DFT results

Be2 Ge1 P4 Ti1 (I-4) by r²SCAN -> unit cell volume (Z = 2) 290.0 Å³
Ag3 Au1 In2 Y6 (I4mm) by r²SCAN -> conventional cell volume 590.3 Å³, number of atoms in the cell 24
Ca3 Cu1 Rh1 (P21/m) by PET-OMAD-S (machine-learned potential) -> conventional cell volume (Z = 2) 237.7 Å³, volume per atom 23.77 Å³
O12 Se1 Te3 (P-1) by MACE-MPA-0+D3(BJ) (machine-learned potential) -> unit cell volume 185.6 Å³, number of atoms in the cell 16